DFT results

Calculations on Mn2CoIn [F-43m] with PBEsol+SOC (remark: not the ground state) yield a density of states within about 0.2 eV of the Fermi level of 0.600 states/eV per atom, a largest spin moment on one atom of 3.446 μB and a largest orbital moment on one atom, in size of 0.065 μB.